Task: estimate the HSE06+SOC result for p-type carriers in SrSnP (P4/nmm, No. 129).
Answer: S (900 K, doping 1e+21 cm⁻³) -11 uV/K

Q: What does r2SCAN+SOC give for p-type carriers in FePSe (P2_1/c, No. 14) (remark: The undoped crystal's own electrons and holes change the coefficient by 10 μV/K or more up to 10¹⁸ per cm³ at 300 K, up to 10²⁰ at 600 K and up to 10²⁰ at 900 K, and the second set's often at heavier doping and lower temperature too. Those values, of which some even have their sign reversed, hang on the gap, and on giving electrons and holes the same relaxation time. r2SCAN usually makes a gap too narrow. HSE06 gives these bands a gap of 0.94 eV)?
A: The S (900 K, doping 1e+18 cm⁻³) is -14 uV/K, the S (900 K, doping 1e+19 cm⁻³) is 4 uV/K, the S (900 K, doping 1e+20 cm⁻³) is 147 uV/K and the S (900 K, doping 1e+21 cm⁻³) is 179 uV/K.

Q: What does HSE06+SOC give for p-type carriers in Ti3O5(OH)2 (C2/m, No. 12) (remark: The holes are so heavy that they may hop rather than move in bands, which the calculation assumes)?
A: The S (900 K, doping 1e+18 cm⁻³) is 870 uV/K, the S (900 K, doping 1e+19 cm⁻³) is 671 uV/K, the S (900 K, doping 1e+20 cm⁻³) is 473 uV/K and the S (900 K, doping 1e+21 cm⁻³) is 275 uV/K.

Q: What does r2SCAN+SOC give for n-type conduction in pyrochlore Bi2Ti2O7?
A: The S (900 K, doping 1e+18 cm⁻³) is -797 uV/K, the S (900 K, doping 1e+19 cm⁻³) is -599 uV/K, the S (900 K, doping 1e+20 cm⁻³) is -401 uV/K and the S (900 K, doping 1e+21 cm⁻³) is -205 uV/K.

Q: What does r2SCAN+SOC give for p-type carriers in Pt2CuAl (P4/mmm, No. 123) (remark: The undoped crystal's own electrons and holes change the coefficient by 10 μV/K or more up to 10²¹ per cm³ at 300 K, up to 10²¹ at 600 K and up to 10²¹ at 900 K, and the second set's often at heavier doping and lower temperature too. Those values hang on the overlap, and on giving electrons and holes the same relaxation time)?
A: The S (900 K, doping 1e+18 cm⁻³) is 13 uV/K, the S (900 K, doping 1e+19 cm⁻³) is 13 uV/K, the S (900 K, doping 1e+20 cm⁻³) is 13 uV/K and the S (900 K, doping 1e+21 cm⁻³) is 13 uV/K.

Q: What does HSE06+SOC give for electrons in RhSbS (P213)?
A: The S (900 K, doping 1e+18 cm⁻³) is -791 uV/K, the S (900 K, doping 1e+19 cm⁻³) is -610 uV/K, the S (900 K, doping 1e+20 cm⁻³) is -412 uV/K and the S (900 K, doping 1e+21 cm⁻³) is -216 uV/K.

Q: What does r2SCAN+SOC give for electrons in AgNbO3 (Cmcm)?
A: The S (900 K, doping 1e+18 cm⁻³) is -708 uV/K, the S (900 K, doping 1e+19 cm⁻³) is -512 uV/K, the S (900 K, doping 1e+20 cm⁻³) is -319 uV/K and the S (900 K, doping 1e+21 cm⁻³) is -144 uV/K.

Task: estimate the HSE06+SOC result for p-type carriers in SrGeO3 (C2/c, No. 15).
Answer: S (900 K, doping 1e+18 cm⁻³) 802 uV/K, S (900 K, doping 1e+19 cm⁻³) 604 uV/K, S (900 K, doping 1e+20 cm⁻³) 406 uV/K and S (900 K, doping 1e+21 cm⁻³) 208 uV/K

Task: estimate the r2SCAN+SOC result for p-type carriers in Y3GaC (Pm-3m, No. 221) (remark: The undoped crystal's own electrons and holes change the coefficient by 10 μV/K or more up to 10²⁰ per cm³ at 300 K, up to 10²⁰ at 600 K and up to 10²¹ at 900 K, and the second set's often at heavier doping and lower temperature too. Those values, of which some even have their sign reversed, hang on the overlap, and on giving electrons and holes the same relaxation time. r2SCAN can close a real gap. HSE06 gives these bands no gap).
Answer: S (900 K, doping 1e+18 cm⁻³) -16 uV/K, S (900 K, doping 1e+19 cm⁻³) -14 uV/K, S (900 K, doping 1e+20 cm⁻³) 6 uV/K and S (900 K, doping 1e+21 cm⁻³) 109 uV/K

Task: estimate the r2SCAN+SOC result for p-type carriers in AuCl (I4_1/amd, No. 141).
Answer: S (900 K, doping 1e+18 cm⁻³) 616 uV/K, S (900 K, doping 1e+19 cm⁻³) 419 uV/K, S (900 K, doping 1e+20 cm⁻³) 233 uV/K and S (900 K, doping 1e+21 cm⁻³) 100 uV/K

Task: estimate the HSE06+SOC result for n-type conduction in Al11O15N (P1, No. 1).
Answer: S (900 K, doping 1e+18 cm⁻³) -515 uV/K, S (900 K, doping 1e+19 cm⁻³) -319 uV/K and S (900 K, doping 1e+20 cm⁻³) -140 uV/K

Q: What does r2SCAN+SOC give for n-type conduction in Ba2WO5 (Pnma, No. 62)?
A: The S (900 K, doping 1e+18 cm⁻³) is -739 uV/K, the S (900 K, doping 1e+19 cm⁻³) is -541 uV/K, the S (900 K, doping 1e+20 cm⁻³) is -342 uV/K and the S (900 K, doping 1e+21 cm⁻³) is -135 uV/K.